DFT results

YRh2 [P63/mmc] by DFT-r2SCAN → energy above the convex hull 35 meV per atom, crystal binding energy relative to isolated atoms 5.74 eV atom⁻¹, electronic DOS g(E_F) 0.60 per eV per atom, bare electronic specific heat coefficient γ 4.23 mJ/(mol K²), density ρ 9.27 g/cm³
LiRhAl2 [Fm-3m] by DFT-r2SCAN → energy above the convex hull 0.0 meV per atom, crystal binding energy relative to isolated atoms 4.29 eV atom⁻¹, electronic DOS g(E_F) 0.35 per eV per atom, bare electronic specific heat coefficient γ 3.28 mJ/(mol K²), density ρ 5.05 g/cm³
CaAgSn2Se4 [P2/m] by r2SCAN+rVV10 → energy above the convex hull 72 meV per atom, crystal binding energy relative to isolated atoms 3.70 eV atom⁻¹, electronic DOS g(E_F) 0.22 per eV per atom, bare electronic specific heat coefficient γ 4.24 mJ/(mol K²), density ρ 5.87 g/cm³, ΔE_f with SOC -0.803 eV atom⁻¹
layered perovskite Sr2RuO4 [I4/mmm] by r2SCAN+DMFT at 600 K → proportion of states on the magnetic ions at the poorer edge of the DMFT band gap, defined as 0 if the gap is absent or set by a broad band 0.00 %, electronic heat capacity coefficient by DMFT 18.27 mJ/(mol K²); vs measured: Sommerfeld coefficient 38.01 mJ/(mol K²) (K2NiF4 type)
L12 Cu3Ag [Pm-3m] by DFT-r2SCAN → gravimetric heat capacity (T = 300 K) 0.334 kJ/(kg K), C_el 0.8 J/(mol K)
Ba3Pt4Sn4 [Immm] by DFT-r2SCAN → energy above the convex hull 81 meV per atom, crystal binding energy relative to isolated atoms 4.65 eV atom⁻¹, electronic DOS g(E_F) 0.50 per eV per atom, bare electronic specific heat coefficient γ 13.0 mJ/(mol K²), density ρ 9.11 g/cm³, ΔE_f with SOC -0.806 eV atom⁻¹
MgTiPd2Ga2 [P-3m1] by DFT-r2SCAN → energy above the convex hull 59 meV per atom, crystal binding energy relative to isolated atoms 3.97 eV atom⁻¹, electronic DOS g(E_F) 0.60 per eV per atom, bare electronic specific heat coefficient γ 8.46 mJ/(mol K²), density ρ 7.38 g/cm³
brannerite-type MgV2O6 [C2/m] by r2SCAN+rVV10 → heat capacity at constant volume (50 K) 20.7 J/(mol K), heat capacity at constant volume (100 K) 63.0 J/(mol K), heat capacity at constant volume (200 K) 125.1 J/(mol K), heat capacity at constant volume (298 K) 159.3 J/(mol K), heat capacity at constant volume (600 K) 200.7 J/(mol K), heat capacity at constant volume (1000 K) 215.1 J/(mol K); vs measured: heat capacity 165.5 J/(mol K) (295.95 K)